Calculated properties

NiPdSn, slab model of the (010) surface, thickness ≈ 9 Å, indices referred to the ordered cell; HSE06; average DOS within approximately ±0.2 eV of the Fermi level 0.397 states/eV per atom
orthorhombic Au6LuY (space group Pmm2, No. 25), uniaxially strained by +1.5% along [001]; HSE06; average DOS within approximately ±0.2 eV of the Fermi level 0.289 states/eV per atom; energy relative to the unstrained structure 1.532 meV/atom; stress along the uniaxial loading direction (positive for tension) 1.631 GPa
tetragonal Sb4Sc5Te (space group I4/m, No. 87); WC; average DOS within approximately ±0.2 eV of the Fermi level 0.281 states/eV per atom
K2IrO4 (space group C2/m), (001) surface, 17.4 Å film; PBEsol; average DOS within approximately ±0.2 eV of the Fermi level 0.579 states/eV per atom; DOS spin polarization near E_F 93.31 %; maximum site-projected spin moment 0.373 μ_B
FeIr5 (space group Cm), (010) surface, 8.1 Å film; r2SCAN; average DOS within approximately ±0.2 eV of the Fermi level 1.106 states/eV per atom; DOS spin polarization near E_F 1.60 %; maximum site-projected spin moment 3.308 μ_B
L12 FePd3 (space group Pm-3m); r2SCAN+rVV10; average DOS within approximately ±0.2 eV of the Fermi level 0.604 states/eV per atom; mean Fermi speed 3.927 10⁵ m/s; DOS spin polarization near E_F -47.31 %; maximum site-projected spin moment 3.499 μ_B; vs experimental value: ordered moment 2.73 μB (Cu3Au type, for Fe, 300 K, neutron diffraction and magnetization)
Cu8Sb, slab model of the (110) surface, approximately 11 Å thick, with Au on the outermost Cu sites; PBEsol (remark: doubtful); average DOS within approximately ±0.2 eV of the Fermi level 0.331 states/eV per atom
L12 HfPt3 (space group Pm-3m), -2.25% biaxial strain in the (001) plane; r2SCAN+D3(BJ)-ATM+SOC; average DOS within approximately ±0.2 eV of the Fermi level 0.056 states/eV per atom; energy relative to the unstrained structure 21.62 meV/atom; ⟨σ_∥⟩ (tension positive) -10.10 GPa
MgPd2 (space group Pnma), (100) surface, 10.9 Å film; LDA (VWN); average DOS within approximately ±0.2 eV of the Fermi level 0.468 states/eV per atom
alpha-Ti (space group P63/mmc), +1.5% biaxial strain in the (10-10) plane, other dimensions held; HSE03; average DOS within approximately ±0.2 eV of the Fermi level 0.670 states/eV per atom; mean Fermi speed 3.716 10⁵ m/s
tetragonal GaRu4Ti5(110) (space group P4/mmm, No. 123), film thickness 4.3 Å; PBEsol; average DOS within approximately ±0.2 eV of the Fermi level 0.898 states/eV per atom
rhombohedral CrNZr2 (space group R-3m, No. 166); HSE06; average DOS within approximately ±0.2 eV of the Fermi level 0.395 states/eV per atom; DOS spin polarization near E_F 12.52 %; maximum site-projected spin moment 4.262 μ_B
trigonal Bi2Cs3Rb3 (space group P3m1, No. 156), +1.6% biaxial strain parallel to (0001); LDA; average DOS within approximately ±0.2 eV of the Fermi level 0.800 states/eV per atom
orthorhombic CoCuTiW (space group Pmmm, No. 47), +2% [001] uniaxial strain, lateral dimensions fixed; HISS; average DOS within approximately ±0.2 eV of the Fermi level 0.587 states/eV per atom; mean Fermi speed 4.575 10⁵ m/s; energy relative to the unstrained structure 4.463 meV/atom; stress along the uniaxial loading direction (positive for tension) 5.699 GPa
V2MoSi2 (space group P4/mbm); BEEF-vdW; average DOS within approximately ±0.2 eV of the Fermi level 0.890 states/eV per atom
tetragonal Rh5V4 (space group I4/mmm, No. 139); r2SCAN+D3(BJ); average DOS within approximately ±0.2 eV of the Fermi level 1.137 states/eV per atom
orthorhombic CoMn2Sn3 (space group Cmmm, No. 65); PBEsol; average DOS within approximately ±0.2 eV of the Fermi level 0.718 states/eV per atom; DOS spin polarization near E_F -52.36 %; maximum site-projected spin moment 2.200 μ_B; MAE per atom (> 0 for easy axis) 0.070 meV/atom; magnetocrystalline anisotropy energy density (positive for an easy axis) 0.638 MJ/m³; m_L (most magnetic element) 0.044 μ_B
tetragonal CuPd5 (space group P4/mmm, No. 123); PBEsol+SOC; average DOS within approximately ±0.2 eV of the Fermi level 1.728 states/eV per atom
hexagonal SSeTi4 (space group P-6m2, No. 187), keeping the Hf4SeS lattice; r2SCAN (remark: doubtful: the average over energy may be far from the value at the Fermi level itself, and can even change the other way); average DOS within approximately ±0.2 eV of the Fermi level 0.931 states/eV per atom
NiPt3W, slab model of the (010) surface, around 14 Å in thickness, indices relative to the ordered structure's axes, outermost Pt exchanged for Pd; r2SCAN; average DOS within approximately ±0.2 eV of the Fermi level 0.759 states/eV per atom
orthorhombic GeLa2Pt (space group Amm2, No. 38); HISS; average DOS within approximately ±0.2 eV of the Fermi level 0.282 states/eV per atom; mean Fermi speed 4.686 10⁵ m/s
rhombohedral NiRu (space group R-3m, No. 166); HSE06; average DOS within approximately ±0.2 eV of the Fermi level 0.699 states/eV per atom; mean Fermi speed 6.478 10⁵ m/s
CuCo3Au3In3 (space group P3m1); r2SCAN; average DOS within approximately ±0.2 eV of the Fermi level 0.532 states/eV per atom; DOS spin polarization near E_F -24.85 %; maximum site-projected spin moment 1.850 μ_B
orthorhombic Mo2Ti (space group Cmmm, No. 65); HSE06; average DOS within approximately ±0.2 eV of the Fermi level 0.819 states/eV per atom